Simulation summary

With DFT-r2SCAN, we obtain for ordered Sc0.6In0.4N [No. 139] (remark: doubtful: it includes the strain energy of another functional's geometry) a formation energy from the elements of -1.26 eV/atom.
With r2SCAN+rVV10, we obtain for CaB3C3 [No. 189] a V/N of 11.9 A^3/atom.